Calculated properties

r2SCAN predicts that amorphous In63Zn37 oxide (remark: a learned potential made the glass) has a static dielectric constant of 14.703. r2SCAN gives a-(SiO$_{2}$)$_{0.765}$(Al$_{2}$O$_{3}$)$_{0.191}$(B$_{2}$O$_{3}$)$_{0.043}$ (remark: a learned potential made the glass) a static dielectric constant of 4.316. r2SCAN predicts that a-(La$_{2}$O$_{3}$)$_{0.37}$(ZrO$_{2}$)$_{0.63}$ (remark: a learned potential made the glass) has a static dielectric constant of 26.094.